PBE0 run on RaSrDy4O8 (Pmc21) finished: conventional cell volume = 429.5 Å³, number of atoms in the cell = 28